DFT results

When Ba₂AgAuSb₂ (space group Pc, #7) (+1% uniaxial strain along [100]) is calculated with SevenNet-0 (machine-learned potential) (remark: without LO-TO splitting), the highest zone-center phonon frequency is 133 cm-1. We ran r²SCAN on Y₂PdGa₇ (space group P4mm, #99) and found that its absorption of a small sphere in water (400 to 700 nm) is 11 μm²/μm³ and its absorption of a small sphere in water (700 to 1350 nm) is 3.4 μm²/μm³. We ran r2SCAN+rVV10 on Ca₂CoIr (space group R3m, #160) and found that its log moment slope with log volume is 0.18 and its hydrostatic bulk modulus is 31.5 GPa. We ran r²SCAN on ruthenium-99 Mössbauer spectra of Ta₃Ru₅ (space group Cmmm, #65) and found that its mean isomer shift against Ru metal is -0.03 mm/s. We ran r2SCAN+rVV10 on Cu2MgGeTe4 (space group I-42m) (at 300 K) and found that its lattice thermal conductivity within one 100 nm grain (a) is 3.3 W/(m K), its lattice thermal conductivity within one 100 nm grain (b) is 3.3 W/(m K) and its lattice thermal conductivity within one 100 nm grain (c) is 2.4 W/(m K). We ran r2SCAN+U on MgV₅O₁₀ (space group P1, #1) and found that its hole mass (at 23° from [1−10]) is 0.99 m_e, its hole mass (at 13° from [1−1−1]) is 4.0 m_e and its hole mass (at 11° from [110]) is 16 m_e. We ran r²SCAN on Y₃HfRh₄ (space group P4/mmm, #123) and found that its volume is 19.3 Å³/atom. We ran r²SCAN on Nb₄FeSi₃ (space group I4/mcm, #140) (remark: metallic, and in good metals electrons carry most of the heat) and found that its bulk over shear modulus is 1.92, its longitudinal sound speed is 6.87 km/s, its transverse sound speed is 3.81 km/s, its mean sound speed is 4.25 km/s, its Debye temperature is 512 K and its minimum lattice thermal conductivity is 1.3 W/(m K). We ran r²SCAN on La₄Cu₂Ag₅ (space group P2/m, #10) and found that its width of hyperbolic range is 0.00 eV and its mean interband ε2 from 800 to 2500 nm is 37. When Cu3Zn2Ga (space group P4/mmm) is calculated with r²SCAN, the formation energy is -0.08 eV/atom. When Zr₃PSe₃ (space group P2₁/m, #11) is calculated with r²SCAN (remark: metallic, and in good metals electrons carry most of the heat), the bulk over shear modulus is 1.54, the longitudinal sound speed is 4.85 km/s, the transverse sound speed is 2.86 km/s, the mean sound speed is 3.17 km/s, the Debye temperature is 335 K and the minimum lattice thermal conductivity is 0.74 W/(m K). We ran r²SCAN on NiRh4Ir (space group Cmc21) and found that its plasma frequency is 4.82 eV, its rms Fermi velocity is 3.08 ×10⁵ m/s, its resistivity times mean free path is 7.34 ×10⁻¹⁶ Ω m², its lowest plasma frequency is 3.95 eV, its highest plasma frequency is 6.14 eV and its resistivity times mean free path along best axis is 4.82 ×10⁻¹⁶ Ω m².